DFT results

formula; space group; method; result
Pd6ZnAl5; Immm; r2SCAN; unit cell volume (24 atoms) 339.6 Å³
CaPtGa5; P4/mmm; r2SCAN; "unit cell volume (7 atoms) 129.7 Å³; volume per atom 18.53 Å³"